DFT results

PBEsol+SOC predicts that Nb2MnIr2NiAl2 (space group P-4m2) has a density of states within about 0.2 eV of the Fermi level of 0.578 states/eV per atom.
DFT (LDA) predicts that Hf1 Nb2 (space group Cmcm) has a density of states within about 0.2 eV of the Fermi level of 1.334 states/eV per atom.
HISS gives La2 O1 Sn2 Y2 (space group I4/mmm) a density of states within about 0.2 eV of the Fermi level of 0.839 states/eV per atom.
DFT-r2SCAN gives NbWRuC3 (space group Cm) a density of states within about 0.2 eV of the Fermi level of 0.281 states/eV per atom, a Drude plasma energy (mean over directions) of 3.022 eV and a resistivity times mean free path, ρλ (mean over directions) of 21.59 10⁻¹⁶ Ω m².
DFT-HSE06 predicts that Hf2 N1 Zr1 (space group Cmmm) (+2.4% uniaxial strain parallel to [010]) has a density of states within about 0.2 eV of the Fermi level of 0.316 states/eV per atom, a mean Fermi velocity of 5.089 10⁵ m/s, an energy relative to the unstrained cell of 6.998 meV/atom and a uniaxial stress, positive in tension of 5.121 GPa.
MS1 gives L1₁-ordered PtCu (under biaxial strain of +4.5% in the (11-20) plane) a density of states within about 0.2 eV of the Fermi level of 0.448 states/eV per atom, a mean Fermi velocity of 7.358 10⁵ m/s, an energy relative to the unstrained cell of 60.31 meV/atom and a mean in-plane stress, positive in tension of 16.34 GPa.
r²SCAN+SOC predicts that Au1 Ba1 Sn1 (space group Imm2) has a density of states within about 0.2 eV of the Fermi level of 0.317 states/eV per atom.
TM predicts that C1 N2 Nb3 (space group Amm2) has a density of states within about 0.2 eV of the Fermi level of 0.248 states/eV per atom.
DFT (LDA) predicts that Bi2 S6 Sr1 (space group P-31m) has a density of states within about 0.2 eV of the Fermi level of 0.412 states/eV per atom.
DFT-r2SCAN gives Al1 B5 V4 (space group Amm2) (at 1.5 GPa) a density of states within about 0.2 eV of the Fermi level of 0.444 states/eV per atom.
DFT-HSE06 gives Ni2 Pd1 Ta3 (space group P4/mmm) (remark: doubtful) a density of states within about 0.2 eV of the Fermi level of 0.691 states/eV per atom.
MVS predicts that Ca1 S2 Y1 (space group P4/mmm) has a density of states within about 0.2 eV of the Fermi level of 0.271 states/eV per atom and a mean Fermi velocity of 8.309 10⁵ m/s.